Calculated properties

Formula	Space group	System	Method	Remark	Result
RaNiF4	Cmc21	-	r²SCAN+U	-	absolute local spin moment on Ni including SOC 1.72 μB
ScPt5Sb	P4/mmm	-	MACE-MPA-0 (machine-learned potential)	without LO-TO splitting	top zone-centre optical mode 233 cm-1
Ca3CoNb2O9	P21/c	-	r²SCAN+U shifted to the HSE06 gap	-	n at 589 nm along the indicatrix axis 15° from the crystallographic c axis 2.19; refractive index n along [010] at λ = 589 nm 2.21; refractive index n at 19° from [100] (λ = 589 nm) 2.22
Pt3Zn2Sn	P-3m1	-	AM05	doubtful: it includes the strain energy of another functional's geometry	heat of formation -0.43 eV/atom
C20H8S2	P21/c	at 3 GPa	HSE06+D3(BJ)	-	effective mass of electrons 2.94 m_0
CaY6Te8	Fm-3m	-	r²SCAN+rVV10	-	abs. cross section per particle volume (small sphere in water, 400–700 nm) 6.8 μm²/μm³; abs. cross section per particle volume (small sphere in water, 700–1350 nm) 24 μm²/μm³
C6H8Al2O4	P-1	uniaxial [001] strain of +2%, laterally clamped	rMS-RPBEl	-	computed smallest valence-to-conduction band gap at the same k-point 3.690 eV
Ba2OsBiO6	R-3	-	DFT-HSE06	not the ground state	computed E_g 2.19 eV
Zn4BeS5	I-4m2	Be on Zn's site, site 4e at 0 0 0.2, in the growth that favours it most	r²SCAN with HSE06 band edges	-	energy of formation for net charge +2 with the electron chemical potential at the VBM 1.01 eV; energy of formation for net charge 0 with the electron chemical potential at the VBM 0.10 eV
YZr4O9	P1	substitutional S impurity at the O site (S(O)) (site 4 of 9), 11.1% S doping	optB86b-vdW	-	average DOS within approximately ±0.4 eV of the Fermi level 0.270 states/eV per atom
Ba2AuSi2	C2/m	-	DFT-r2SCAN	-	C11 68.1 GPa; C12 29.9 GPa; C13 24.2 GPa; C22 79.5 GPa; C23 26.1 GPa; C33 76.8 GPa
C10H22Cl2N2O4	P-1	-	r²SCAN+rVV10	-	heat of formation -0.43 eV/atom
Rb2MnGeI6	P1	-	r²SCAN+U+rVV10 shifted to the HSE06 gap	-	long-wavelength limit of the optical refractive index n_∞ 2.04; optical permittivity ε_opt 4.18; index of refraction at 589 nm 2.16; optical anisotropy Δn in the long-wavelength limit 0.065; Δn at 589 nm 0.112; reciprocal dispersive power 11
ZrTi2Ni3Si3	P3m1	ε_biax = +3% in the (0001) plane	DFT-r2SCAN	-	E(ε) − E(0) 26.05 meV atom⁻¹; mean biaxial stress (tension positive) 8.965 GPa
CdAlAsSe	R3m	300 K	r²SCAN+rVV10	-	frequency ω at which the normalized cumulative κ_L of 100 nm grains reaches 50% 75 cm-1; frequency ω at which the normalized cumulative κ_L of 100 nm grains reaches 90% 136 cm-1
AgMnP2Se6	C2	-	r²SCAN+rVV10	-	average Bader volume per Ag atom 18.9 Å³; average Bader volume per Mn atom 11.9 Å³; average Bader volume per P atom 14.6 Å³; average Bader volume per Se atom 29.2 Å³
SrZn2Y	Fm-3m	-	PET-OMat-S (machine-learned potential)	-	lowest zone-centre optic mode frequency (negative when imaginary) 85.05 cm-1
Mg3PBr3	Pm	at the lattice parameters of Mg3PCl3	DFT-PBEsol	-	lowest zone-centre optic mode frequency (negative when imaginary) 37.43 cm-1; mean clamped-ion dielectric constant 4.070; zero-frequency electronic refractive index (directional average) 2.018
Be2C (111) (Fm-3m)/Ge2Sb2Te5 (0001) (P-3m1) stack	-	-	r²SCAN+rVV10	-	work of separation 0.38 J/m2; closest atomic contact across the interface 2.82 Å; potential step due to the interface dipole -0.42 eV
Rb2MnP2S6	P21/c	300 K	r²SCAN+rVV10	-	κ_lat (a axis) 1.1 W m⁻¹ K⁻¹; phonon thermal conductivity along b 0.43 W m⁻¹ K⁻¹; lattice thermal conductivity along the c axis 0.62 W m⁻¹ K⁻¹
Ca2Rh4CuAs3	P-4m2	-	DFT-r2SCAN	-	computed E_g 0.00 eV
Au3NbTe2Se2	Cmm2	electrons	HSE06 + SOC	-	largest ratio of power factor to scattering time at 300 K 13 ×10¹⁰ W/(m K² s); largest ratio of power factor to scattering time at 600 K 25 ×10¹⁰ W/(m K² s); largest ratio of power factor to scattering time at 900 K 29 ×10¹⁰ W/(m K² s)
Ag2InAl	C2/m	-	DFT-r2SCAN	-	principal component of the electric field gradient at the aluminum site 2.45 ×10²¹ V/m²; electric field gradient asymmetry η at the aluminum nucleus 0.88; Al quadrupolar coupling constant C_Q (absolute value) 8.68 MHz; highest nuclear quadrupole resonance frequency of aluminum 2.34 MHz
BaIrGe	P4/nmm	-	PET-MAD-S 1.6 (machine-learned potential)	-	modulus of rigidity (Hill average) 17.64 GPa; modulus of elasticity (Hill average) 44.77 GPa; elastic stiffness constant C11 99.96 GPa; elastic stiffness constant C12 20.82 GPa; elastic stiffness constant C13 12.78 GPa; elastic stiffness constant C33 35.37 GPa